{"formula": "AgBa2S5U", "sg": "Cmc21, No. 36", "xc": "r2SCAN+rVV10", "distance to the next valence band of its spin [eV]": 0.06}
{"formula": "BeLa3S7Ti", "sg": "P63, No. 173", "xc": "r2SCAN", "distance to the next valence band of its spin [eV]": 0.00}
{"formula": "Ba2Cl17PZr6", "sg": "I4/m, No. 87", "xc": "r2SCAN+rVV10", "distance to the next valence band of its spin [eV]": 1.75}
{"formula": "CoCsHO10P3", "sg": "C2, No. 5", "xc": "r2SCAN+U", "distance to the next valence band of its spin [eV]": 0.13}
{"formula": "Na3Np4O12", "sg": "C2/c, No. 15", "xc": "r2SCAN", "distance to the next valence band of its spin [eV]": 0.00}
{"formula": "BaNp2PdS4", "sg": "Cmcm, No. 63", "xc": "r2SCAN", "distance to the next valence band of its spin [eV]": 0.18}
{"formula": "AlB12H12", "sg": "P-1", "xc": "r2SCAN+rVV10", "distance to the next valence band of its spin [eV]": 0.00}
{"formula": "NiHfBr6", "sg": "P-31c", "xc": "r2SCAN+U+rVV10", "distance to the next valence band of its spin [eV]": 0.00}
{"formula": "I6NaNp", "sg": "R-3, No. 148", "xc": "r2SCAN+rVV10", "distance to the next valence band of its spin [eV]": 0.00}
{"formula": "Ag2MnSe4Si", "sg": "Pmn21, No. 31", "xc": "r2SCAN+rVV10", "distance to the next valence band of its spin [eV]": 0.00}
{"formula": "K2MnHf2Te6", "sg": "C2/m", "xc": "r2SCAN+rVV10", "distance to the next valence band of its spin [eV]": 0.00}
{"formula": "Ba2CoO6Ru", "sg": "C2/m, No. 12", "xc": "r2SCAN+U", "distance to the next valence band of its spin [eV]": 0.10}